DFT results

trigonal Ag2ScInO4 (P-3m1), Sr-on-Ag substitution (SrAg), chemical potentials set by the host's decomposition products by r2SCAN with HSE06 band edges → energy of formation for net charge +1 with the electron chemical potential at the VBM 0.75 eV, energy of formation for net charge 0 with the electron chemical potential at the VBM 2.88 eV
tetragonal Ba2Zn3GaAl4 (P-4m2) by r2SCAN → unscreened intraband plasma energy 4.70 eV, lowest principal unscreened plasma frequency 3.41 eV, energy of the lowest plasmon mode 11.50 eV, negative of the ratio of the real to the imaginary part of the permittivity at 633 nm 0.15, α_s (opaque sample) 40 %, luminous transmittance of a 10 nm thick film 23 %
Ba3Zn3N4 (P-1) by r2SCAN → net magnetic moment μ 0.00 μ_B/atom
orthorhombic CdTi6N4 (Cmcm) by r2SCAN+rVV10 → bulk modulus 208 GPa
tetragonal BaPb2BrF5 (P4/nmm) by r2SCAN shifted to the HSE06 gap + spin-orbit coupling → RI at 589 nm (polarization ⊥ c) 1.99, RI at 589 nm (along c) 1.94
gamma-Bi2WO6 by r2SCAN → piezoelectric coefficient e_33 along the direction of its maximum 4.29 C m⁻², maximum longitudinal piezoelectric strain coefficient 47.0 pC/N, g_33,max 88.4 mV m/N, largest shear piezoelectric strain constant 83.6 pC/N, d_h 46.2 pC/N, maximum thickness-mode coupling k_t² for longitudinal bulk acoustic waves 36.4 %
tetragonal HfAlGa2 (P4/mmm) by MACE-MPA-0 (machine-learned potential) (remark: without LO-TO splitting) → highest Γ-point phonon frequency 253 cm-1
tetragonal Mg2IrPt (P4/mmm) by r2SCAN → L* (CIELAB colour) 85, CIELAB a* (+ red, − green) -1, b* 5, CIELAB chroma C* 5
trigonal Ag2CdSTe (P3m1) by B3PW91 → mean atomic volume 24.9 Å3/atom
ScGa(BO3)2 (R-3) by r2SCAN shifted to the HSE06 gap → refractive index extrapolated to infinite wavelength 1.81, ε_∞ 3.27, n(589 nm) 1.83, Δn (long-wavelength limit) 0.059, birefringence Δn at 589 nm 0.061, Abbe number (ν_d) 59
rhombohedral Sr3MoO6 (R-3), K-on-Sr substitution (KSr), 1/12 substitution by HSE06 → calculated maximum bandgap in the neighbourhood of the Fermi energy 2.372 eV, calculated energy gap between occupied and unoccupied states 2.372 eV, net magnetic moment of the simulation cell (spin only) 1 μ_B, maximum site-projected spin moment 0.554 μ_B
HgCdTe2 (R3m) by HSE06 + spin-orbit coupling → σ/τ at zero doping and T = 300 K 0.0021 ×10¹⁸ per Ω m s, σ/τ at zero doping and T = 600 K 0.12 ×10¹⁸ per Ω m s, σ/τ at zero doping and T = 900 K 0.53 ×10¹⁸ per Ω m s
delafossite CuRhO2 by r2SCAN → elastic stiffness C11 239 GPa, elastic stiffness C12 109 GPa, elastic stiffness C13 159 GPa, elastic stiffness C33 427 GPa, elastic stiffness C44 27.1 GPa, elastic stiffness C14 -6.8 GPa
triclinic Cd2Hg2Te3S (P1), -1% uniaxial deformation along [001] by r2SCAN → E(ε) − E(0) 0.260 meV per atom, σ (uniaxial, tension positive) -0.228 GPa
C14H21NO4 (P-1) by r2SCAN+rVV10 → ΔH_f -0.20 eV per atom
palmierite-type Ba3Nb2O8 (R-3m), -1.6% biaxial strain in the (0001) plane by r2SCAN → lowest zone-center optical phonon frequency (negative if imaginary) -37.65 cm-1, one-third of the trace of the high-frequency dielectric tensor 3.607, long-wavelength index of refraction (isotropic average) 1.899, n_e − n_o 0.029
cubic K2Pt (Fm-3m), hole transport by r2SCAN + spin-orbit coupling (remark: The undoped crystal's own electrons and holes change the coefficient by 10 μV/K or more up to 10¹⁸ per cm³ at 600 K and up to 10²⁰ at 900 K, and the second set's often at heavier doping and lower temperature too. Those values, of which some even have their sign reversed, hang on the gap, and on giving electrons and holes the same relaxation time. HSE06 gives these bands a gap of 1.79 eV; The holes are so heavy that they may hop rather than move in bands, which the calculation assumes) → peak relaxation-time-normalized power factor at 300 K 8.5 ×10¹⁰ W/(m K² s), peak relaxation-time-normalized power factor at 600 K 6.6 ×10¹⁰ W/(m K² s), peak relaxation-time-normalized power factor at 900 K 5.1 ×10¹⁰ W/(m K² s)
Y2Ni2Rh5Zn (P4/mbm) by r2SCAN → resistivity × MFP, worst axis 22.1 ×10⁻¹⁶ Ω m²
orthorhombic NiSi2 (Cmce) by r2SCAN → slope of ω(P) for the highest-energy phonon 4.0 cm-1/GPa, mode Grüneisen parameter γ(ω_max) 1.56, min. Grüneisen γ (modes ≥ 50 cm-1) 1.0, bulk modulus 163 GPa
SrMg6Ag4 (P-6m2) by r2SCAN → bulk modulus 50 GPa
cubic Cs3BiSe3 (P213) by r2SCAN+rVV10 → E above hull 0.0 meV per atom, cohesive energy 3.01 eV per atom, density 4.79 g/cm3, spin-orbit-corrected formation energy per atom -1.126 eV per atom
CaYCuAu (Amm2) by r2SCAN → reflectance (λ = 450 nm) 46 %, reflectance (λ = 550 nm) 59 %, reflectance (λ = 633 nm) 68 %, reflectance (λ = 650 nm) 68 %
MoN (Pm-3m), (110) surface by r2SCAN → surface energy per unit area 1.92 J/m²
tetragonal BeZnGe2As4 (I-42m), electrons in the conduction band by HSE06 + spin-orbit coupling → peak relaxation-time-normalized power factor at 600 K with S at least 100 μV K⁻¹ in absolute value 9.2 ×10¹⁰ W/(m K² s), peak relaxation-time-normalized power factor at 900 K with S at least 100 μV K⁻¹ in absolute value 22 ×10¹⁰ W/(m K² s)